Simulation summary

Compound	Symmetry	Method	Electronic heat capacity coefficient γ [mJ/(mol K²)]
orthorhombic LaNi₂PC	Cmcm	PBEsol+DMFT	12.040
tetragonal CrIr	P4/mmm	PBEsol+DMFT	6.222